Computed values

At the PBEsol level, cubic SrTiO3 in Pm-3m (at 5 GPa) shows an orientationally averaged electronic relative permittivity εr,∞ of 6.315, a long-wavelength refractive index n∞ averaged over polarisation directions of 2.513 and a refractive index difference ne − no of 0.000. Experimentally, SrTiO3 (Pm-3m) at ambient pressure has an electronic permittivity of 6.1 (refractive index squared) and a refractive index of 2.49. Experimentally, SrTiO3 (phase not stated) at ambient pressure has a size of the birefringence of 0.001 (single crystal, 99% 18O-substituted, ferroelectric, approximate low-temperature maximum, zero field, rotating analyzer).
According to PBEsol, Ga2AlP2Sb in Cm (remark: doubtful) has an orientationally averaged electronic relative permittivity εr,∞ of 11.92, a directionally averaged lattice thermal conductivity κL at 300 K of 20.28 W m-1 K-1, an average lattice thermal conductivity of the isotopically pure crystal at 300 K of 20.67 W m-1 K-1 and a long-wavelength refractive index n∞ averaged over polarisation directions of 3.452.
At the PBE level, MoZnBa₂O₆ in Fm3̄m shows an orientationally averaged electronic relative permittivity εr,∞ of 5.306, a long-wavelength refractive index n∞ averaged over polarisation directions of 2.303 and a refractive index difference ne − no of 0.000.
According to PBEsol, tetragonal HfO₂ has an orientationally averaged electronic relative permittivity εr,∞ of 5.133, a long-wavelength refractive index n∞ averaged over polarisation directions of 2.266 and a refractive index difference ne − no of -0.104. Experiment gives HfO2 (phase not stated) an electronic permittivity of 4 (refractive index squared) and a refractive index of 2.122 (at 589 nm).
At the PBEsol level, Ta₂LiNaO₆ in R3 shows an orientationally averaged electronic relative permittivity εr,∞ of 5.114, a long-wavelength refractive index n∞ averaged over polarisation directions of 2.261 and a refractive index difference ne − no of 0.011.
According to PBEsol, Rb4ClF3 in Pm-3m has an orientationally averaged electronic relative permittivity εr,∞ of 2.180, a long-wavelength refractive index n∞ averaged over polarisation directions of 1.476 and a refractive index difference ne − no of 0.000.
According to PBEsol, GaInCu₂O₄ in R3̄m (remark: doubtful) has an orientationally averaged electronic relative permittivity εr,∞ of 5.729, a directionally averaged lattice thermal conductivity κL at 300 K of 11.86 W m-1 K-1, a κph(300 K) perpendicular to the c axis of 9.947 W m-1 K-1, a lattice thermal conductivity κL along c at 300 K of 15.69 W m-1 K-1, an average lattice thermal conductivity of the isotopically pure crystal at 300 K of 12.01 W m-1 K-1 and a long-wavelength refractive index n∞ averaged over polarisation directions of 2.394.
At the PBEsol level, half-Heusler NiHfSi (remark: doubtful) shows an orientationally averaged electronic relative permittivity εr,∞ of 19.63 and a long-wavelength refractive index n∞ averaged over polarisation directions of 4.431.
At the LDA level, Rb3NaBr4 in Pm-3m shows an orientationally averaged electronic relative permittivity εr,∞ of 2.790, a long-wavelength refractive index n∞ averaged over polarisation directions of 1.670 and a refractive index difference ne − no of 0.000.
At the PBEsol level, Ag₃KBr₄ in Pm3̄m shows an orientationally averaged electronic relative permittivity εr,∞ of 5.413, a long-wavelength refractive index n∞ averaged over polarisation directions of 2.327 and a refractive index difference ne − no of 0.000.
According to PBE, TiO₂ in P4₂/nmc has an orientationally averaged electronic relative permittivity εr,∞ of 7.859, a long-wavelength refractive index n∞ averaged over polarisation directions of 2.803 and a refractive index difference ne − no of -0.481. When TiO2 (phase not stated) is measured, the refractive index is 2.9 (at 488 nm, 298 K). When TiO2 (rutile, P42/mnm) is measured, the electronic permittivity is 7 and the size of the birefringence is 0.287 (visible).
At the PBE level, zinc-blende BP in F4̄3m shows an orientationally averaged electronic relative permittivity εr,∞ of 9.184, a long-wavelength refractive index n∞ averaged over polarisation directions of 3.030 and a refractive index difference ne − no of 0.000. Experiment gives it an electronic permittivity of 8.2 (zinc-blende) and a refractive index of 3.1 (zincblende, visible range).
According to PBEsol, K₂O₆BrCl in R3m has an orientationally averaged electronic relative permittivity εr,∞ of 2.707, a long-wavelength refractive index n∞ averaged over polarisation directions of 1.645 and a refractive index difference ne − no of -0.139.
According to PBE, Ca₂SrBaN₂Cl₂ in R3m ((1,1) superlattice) has an orientationally averaged electronic relative permittivity εr,∞ of 4.915 and a long-wavelength refractive index n∞ averaged over polarisation directions of 2.217.
According to LDA, Al₄P₃As in P4̄m2 (in the unit cell of Ga₄P₃As) has an orientationally averaged electronic relative permittivity εr,∞ of 8.666 and a long-wavelength refractive index n∞ averaged over polarisation directions of 2.944.
According to PBEsol, HgMgS₂ in P4̄m2 (remark: doubtful) has an orientationally averaged electronic relative permittivity εr,∞ of 6.539 and a long-wavelength refractive index n∞ averaged over polarisation directions of 2.557.
According to PBE, PbBa₃Se₄ in Pm3̄m has an orientationally averaged electronic relative permittivity εr,∞ of 7.545, a long-wavelength refractive index n∞ averaged over polarisation directions of 2.747 and a refractive index difference ne − no of 0.000.
At the PBEsol level, NbTaK₂O₆ in Fm3̄m shows an orientationally averaged electronic relative permittivity εr,∞ of 5.986, a long-wavelength refractive index n∞ averaged over polarisation directions of 2.447 and a refractive index difference ne − no of 0.000. When KTa0.5Nb0.5O3 (alloy) is measured, the refractive index is 2.275 (film, at 488 nm).
At the PBEsol level, Na4HI3 in Pm-3m shows an orientationally averaged electronic relative permittivity εr,∞ of 3.438, a long-wavelength refractive index n∞ averaged over polarisation directions of 1.854 and a refractive index difference ne − no of 0.000.